Simulation summary

r2SCAN+U+rVV10 run on CoSnF4 in P21/c finished: unit cell volume = 991.4 Å³, number of atoms in the cell = 72, volume per atom = 13.77 Å³